First-principles data

## melt-quenched amorphous 81SiO<sub>2</sub>·19ZrO<sub>2</sub>
r²SCAN+rVV10 results
remark: a learned potential made the glass; this method failed its lab check; its conductivities tend to be low
AF thermal conductivity at 600 K: 0.960 W/m-K

## Sr2CeI6 in C2/m
r²SCAN+rVV10 results
V/N: 44.0 Å3/atom

## Ba2Bi2O2S3 in C2/m, at 300 K
r²SCAN+rVV10 results
size of cubic forces relative to harmonic forces in per cent for classical thermal motion: 19
four-phonon share of heat-carrying phonon scattering in per cent: 13
percentage of κ<sub>lat</sub> carried by phonon coherences: 12

## C<sub>6</sub>H<sub>8</sub>Ag<sub>2</sub>N<sub>4</sub>O<sub>6</sub>S in P-1
r²SCAN+rVV10 results
2p orbital population per N atom (occupied states): 3.0
centre of gravity of the occupied N 2p states with respect to the top of the valence band: -5.08 eV
1s orbital population per H atom (occupied states): 0.5
centre of gravity of the occupied H 1s states with respect to the top of the valence band: -7.12 eV
3p orbital population per S atom (occupied states): 1.2
centre of gravity of the occupied S 3p states with respect to the top of the valence band: -6.55 eV